formula & symmetry & method & result \\
\hline
Ba$_5$Bi$_4$ & Cmce, No. 64 & r²SCAN+rVV10 & electron mass (along c) 0.84 m_e; electron mass (along b) 1.3 m_e; electron mass (along a) 2.7 m_e \\
C$_5$H$_3$CuIN$_3$S & P2$_1$/c, No. 14 & r²SCAN+rVV10 & electron mass (along b) 5.7 m_e; electron mass (at 12° from [10−1]) 6.2 m_e; electron mass (at 8° from [101]) 10 m_e \\
Cs4CdNi3F12 & R-3m & r²SCAN+U & electron mass (in the ab plane) 8.0 m_e; electron mass (along c) 23 m_e \\
C$_5$H$_6$O$_4$S$_3$ & C2/c, No. 15 & r²SCAN+rVV10 & electron mass (along b) 1.4 m_e; electron mass (along c) 2.7 m_e \\
PdCr2O6 & Pnnm & r²SCAN+U & electron mass (along a) 7.1 m_e; electron mass (along b) 16 m_e; electron mass (along c) 18 m_e \\
I$_2$NiTe & P2$_1$/m, No. 11 & r²SCAN+U+rVV10 & electron mass (at 2° from c) 0.39 m_e; electron mass (along b) 0.92 m_e; electron mass (at 2° from the normal to the bc plane) 7.2 m_e \\
C$_6$H$_{14}$N$_8$O$_2$ & C2/c, No. 15 & r²SCAN+rVV10 & electron mass (along a) 3.5 m_e; electron mass (normal to the ab plane) 35 m_e; electron mass (along b) 40 m_e \\
Mn$_3$O$_{16}$Te$_2$Ti$_3$ & Cm, No. 8 & r²SCAN+U & electron mass (along a) 3.5 m_e; electron mass (along b) 6.1 m_e; electron mass (normal to the ab plane) 27 m_e \\
Bi$_6$NpO$_{12}$ & R$\bar{3}$, No. 148 & r2SCAN meta-GGA & electron mass (in the ab plane) 12 m_e; electron mass (along c) 2.7 m_e \\
ordered Cs$_{0.8}$Rb$_{0.2}$H & R$\bar{3}$m, No. 166 & r²SCAN+rVV10 & electron mass (in the ab plane) 0.47 m_e; electron mass (along c) 0.57 m_e \\
Br$_8$In$_2$PbU & P$\bar{1}$, No. 2 & r²SCAN+U & electron mass (at 10° from b) 21 m_e \\
Ga$_2$Na$_2$O$_3$ & C2/m, No. 12 & r2SCAN meta-GGA & electron mass (normal to the ab plane) 0.30 m_e; electron mass (along a) 0.39 m_e; electron mass (along b) 0.39 m_e \\